Boltzmann equation in r2SCAN+rVV10 predicts that lutetium oxyiodide (LuOI) (space group R-3m, rhombohedral) (temperature: 300) has a r2SCAN BTE lattice thermal conductivity at 300 K, averaged over x, y and z of 9.22 W/m·K, a κ_lat along the lowest-conductivity axis (T = 300 K, BTE, r²SCAN) of 1.29 W/m·K, a κ_L,max/κ_L,min (r2SCAN+vdW, 300 K) of 10.2, an average frequency-normalised phonon broadening at 300 K from r2SCAN including dispersion interactions of 1.2 % and a fraction of the phonon thermal conductivity carried by interband tunneling at 300 K (r2SCAN BTE) of 1 %.
Boltzmann equation in r2SCAN predicts that NaSbTeO6 (space group P312, trigonal) (temperature: 300) has a r2SCAN BTE lattice thermal conductivity at 300 K, averaged over x, y and z of 12.32 W/m·K.
Boltzmann equation in r2SCAN predicts that LuAl(BO3)2 (space group R-3, rhombohedral) (temperature: 300, grain: 20) has a r2SCAN BTE lattice thermal conductivity at 300 K, averaged over x, y and z of 12.86 W/m·K, a κ_lat along the lowest-conductivity axis (T = 300 K, BTE, r²SCAN) of 11.63 W/m·K, a ratio of largest to smallest principal lattice thermal conductivity at 300 K from the phonon Boltzmann equation at the r²SCAN level of 1.16, a mean relative phonon linewidth at 300 K (BTE, r2SCAN) of 1.2 %, a fraction of the phonon thermal conductivity carried by interband tunneling at 300 K (r2SCAN BTE) of 3 % and a κ_L (r2SCAN, T = 300 K, grain size 20 nm) of 4.6 W/m·K.
Boltzmann equation in r2SCAN gives samarium tantalate (SmTaO4) (space group P2/c, monoclinic) (temperature: 300) a r2SCAN BTE lattice thermal conductivity at 300 K, averaged over x, y and z of 7.58 W/m·K, a r2SCAN phonon thermal conductivity κ_ph in the direction of poorest heat conduction at 300 K of 5.57 W/m·K, a lattice thermal conductivity anisotropy κ_max/κ_min at 300 K (r2SCAN) of 1.7, a r2SCAN average phonon linewidth-to-frequency ratio at 300 K of 1.8 % and a fraction of the phonon thermal conductivity carried by interband tunneling at 300 K (r2SCAN BTE) of 4 %.